DFT-r2SCAN gives the ruthenium iridium fluoride RuIrF6 [R-3, #148] (calculated at 600 K) a frequency below which heat is carried in 100 nm grains (50%) of 76 cm-1 and a frequency below which heat is carried in 100 nm grains (90%) of 180 cm-1. DFT-HSE06 gives In2LiPTe2 [I-4m2, #119] (temperature: 300) a lattice thermal conductivity in its best direction at 300 K by the Boltzmann equation in HSE06 of 11.47 W/(m K), a mean lattice thermal conductivity with one isotope of each element at 300 K by the Boltzmann equation in HSE06 of 9.09 W/(m K), a share of the heat-carrying phonons' scattering that is by four-phonon collisions at 300 K by the Boltzmann equation in HSE06 of 24.1 %, a free path beyond which half of the heat is carried at 300 K by the Boltzmann equation in HSE06 of 105.6 nm, a lattice thermal conductivity along a at 300 K by the Boltzmann equation in HSE06 of 11.47 W/(m K) and a lattice thermal conductivity along b at 300 K by the Boltzmann equation in HSE06 of 11.47 W/(m K).